With PBEsol, we obtain for cubic tungsten (W) [Im-3m] a unit cell volume (2 atoms) of 31.07 Å³.